* Hf₅Sn₂Se₁₂ in C2/m, monoclinic: r2SCAN+rVV10 conventional cell volume 1056 Å³, number of atoms in the cell 38, volume per atom 27.78 Å³
* NaMo2O2(PO4)(P2O7) in P-1: r2SCAN+U conventional cell volume 508.4 Å³, number of formula units Z 2
* SrAlSiN₃ in Pmn2₁, orthorhombic: r2SCAN+rVV10 conventional cell volume (24 atoms) 290.9 Å³, volume per atom 12.12 Å³
* AgGaSi₅ in P4/mmm, tetragonal: MACE-MPA-0 (machine-learned potential) conventional cell volume 121.4 Å³, number of atoms in the cell 7, volume per atom 17.35 Å³
* NbW₂MoSe₈ in P3m1, trigonal: optB86b-vdW conventional cell volume 250.9 Å³, number of atoms in the cell 12
* CoNi5Cu10 in Cmmm: GGA-PBEsol conventional cell volume 350.4 Å³, number of formula units Z 2
* Ti₂CrFe₄Be in P4/mmm, tetragonal: GGA-PBEsol conventional cell volume (Z = 1) 88.32 Å³
* Sn₂Cl₃F₅ in C2/c, monoclinic: r²SCAN conventional cell volume (80 atoms) 1988 Å³, volume per atom 24.85 Å³
* Zr₂CoNiSb₂ in P4̄m2, tetragonal: optB88-vdW conventional cell volume (Z = 1) 114.7 Å³
* AlB2-type chromium diboride: RPBE conventional cell volume 23.64 Å³, number of formula units Z 1, volume per atom 7.880 Å³
* Mo₇Al in Cmmm, orthorhombic: HSE conventional cell volume (16 atoms) 244.1 Å³, volume per atom 15.25 Å³
* AlInSi₂O₆ in P312, trigonal: LDA conventional cell volume 132.7 Å³, number of formula units Z 1
* SrYCuS₃ in P2₁/m, monoclinic: r²SCAN conventional cell volume 272.2 Å³, number of formula units Z 2
* Mg₄NiPdGe₂ in P6̄m2, hexagonal: GGA-PBEsol conventional cell volume (8 atoms) 135.3 Å³
* Ir3In2Al in P4/mmm: r2SCAN+SOC conventional cell volume (6 atoms) 93.99 Å³
* thortveitite-type Mg2As2O7 in C2/m: r²SCAN conventional cell volume (Z = 2) 259.8 Å³, volume per atom 11.81 Å³
* CdZnSnO₄ in Imma, orthorhombic: WC conventional cell volume (28 atoms) 363.4 Å³
* PtAl₄ in R3̄m, rhombohedral: r2SCAN+SOC conventional cell volume (hexagonal axes) 234.4 Å³, number of formula units Z 3
* Sc₂GaN₃ in P3̄m1, trigonal: GGA-PBEsol conventional cell volume (6 atoms) 63.33 Å³
* Mo₄Se₂TeS₅ in Cm, monoclinic: optB88-vdW conventional cell volume 501.0 Å³, number of formula units Z 2
* TiPt₈ in I4/mmm, tetragonal: HISS conventional cell volume (18 atoms) 267.4 Å³, volume per atom 14.86 Å³
* CrRh in R3̄m, rhombohedral: vdW-DF3-opt2 (remark: not the ground state; doubtful) conventional cell volume (hexagonal axes) 76.26 Å³, number of formula units Z 3
* BaMg₃In₂ in P6/mmm, hexagonal: GGA-PBEsol conventional cell volume (6 atoms) 167.2 Å³
* CoNi₂ in P3̄m1, trigonal: GGA-PBEsol conventional cell volume (Z = 1) 31.35 Å³
* CuNiCo₂O₄ in P2/m, monoclinic: SevenNet-l3i5 (machine-learned potential) conventional cell volume (8 atoms) 89.18 Å³
* MgAu2S2 in I41/amd: r2SCAN+rVV10 conventional cell volume (Z = 4) 408.2 Å³
* BiSiTe₃ in R3̄, rhombohedral: r2SCAN+rVV10 conventional cell volume (hexagonal axes, Z = 6) 1009 Å³, volume per atom 33.62 Å³
* calcium scandium oxide in Pnma, orthorhombic: PET-MAD-S 1.6 (machine-learned potential) conventional cell volume 328.6 Å³, number of formula units Z 4
* CoPtGe₂ in P2₁, monoclinic: GGA-PBEsol conventional cell volume (8 atoms) 114.4 Å³
* Ca₈Hg₆AlCd in Cmmm, orthorhombic: GGA-PBEsol conventional cell volume (Z = 2) 823.0 Å³
* Pb3Zr2Se7 in I4/mmm: SevenNet-0 (machine-learned potential) conventional cell volume 692.8 Å³, number of atoms in the cell 24, volume per atom 28.87 Å³
* Ti5Ir in Cmmm: r2SCAN+D3(BJ)-ATM conventional cell volume 189.6 Å³, number of formula units Z 2